First-principles data

compound & symmetry & system & functional & result \\
\hline
RhIrPt & I4mm & 193Ir Mössbauer spectrum & r²SCAN & isomer shift at Ir nuclei with respect to a metallic Ir absorber 0.11 mm/s \\
CoNiZnZr & No. 22 & (110)-plane biaxial strain: +3% & HSE & calculated E$_{gap}$ 0.0 eV \\